{"formula": "In3GaTe2SeS", "sg": "#8", "xc": "LDA", "unit-cell volume [Å³]": 480.9, "number of formula units Z": 2}
{"formula": "V2B4O11", "sg": "P1", "xc": "r²SCAN+U", "unit-cell volume [Å³]": 504.9, "number of formula units Z": 1}
{"formula": "CaTb2Mg2Ni3", "sg": "#8", "xc": "r2SCAN", "cell volume V [Å³]": 347.0, "number of atoms in the cell": 16}
{"formula": "Na2TeBr6", "sg": "#148", "xc": "r²SCAN+rVV10", "unit cell volume (hexagonal axes, 27 atoms) [Å³]": 825.1}
{"formula": "Mn3CuFe6Al6", "sg": "#5", "xc": "PBEsol", "remark": "doubtful", "unit cell volume (Z = 2) [Å³]": 360.8, "volume per atom [Å³]": 11.27}
{"formula": "ZrC", "sg": "#194", "xc": "PET-OMAD-S (machine-learned potential)", "cell volume V [Å³]": 50.74, "number of atoms in the cell": 4}
{"formula": "KBeScF6", "sg": "#11", "xc": "r2SCAN", "volume of the conventional unit cell (18 atoms) [Å³]": 211.7}
{"formula": "FeVCl6", "sg": "C2/c", "xc": "r²SCAN+U+rVV10", "volume of the conventional unit cell (32 atoms) [Å³]": 739.8}
{"formula": "SrCaP4", "sg": "#5", "xc": "HSE06", "volume of the conventional unit cell (12 atoms) [Å³]": 271.2}
{"formula": "Rb2Zn3Te4", "sg": "Ibam", "xc": "r²SCAN+rVV10", "cell volume (36 atoms) [Å³]": 1158}
{"formula": "C18H8N4Te2", "sg": "C2/m", "xc": "rVV10", "conventional cell volume [Å³]": 703.9, "number of formula units Z": 2}
{"formula": "TiWRe", "sg": "#107", "xc": "r²SCAN+rVV10", "cell volume V (6 atoms) [Å³]": 91.56}
{"formula": "La3AsS3", "sg": "#11", "xc": "r2SCAN", "conventional cell volume [Å³]": 408.7, "number of formula units Z": 2, "volume per atom [Å³]": 29.19}
{"formula": "Al3C2N", "sg": "R-3m", "xc": "r2SCAN", "unit cell volume (hexagonal axes) [Å³]": 394.2, "number of atoms in the cell": 36}
{"formula": "Ru2CO", "sg": "#160", "xc": "revTPSS", "cell volume (hexagonal axes, 12 atoms) [Å³]": 126.5, "volume per atom [Å³]": 10.54}
{"formula": "Mo3FeAl2", "sg": "P4mm", "xc": "PBEsol", "cell volume V (6 atoms) [Å³]": 85.11, "volume per atom [Å³]": 14.19}